Q: What does r2SCAN with the gap of HSE06, with independent particles give for tetragonal RbInTe2 in I4/mcm (gap: HSE06, wavelength: 248, period: 100, width: 30, height: 150)?
A: The index of refraction of the film at 248 nm is 2.82 and the extinction coefficient k of the film at 248 nm is 1.29.

Task: estimate the r2SCAN+U with the gap of HSE06, with independent particles result for rhombohedral Li16Hf8WMo7O48 in R3 (gap: HSE06, wavelength: 248, period: 100, width: 30, height: 150).
Answer: index of refraction of the film at 248 nm 2.76 and extinction coefficient k of the film at 248 nm 1.60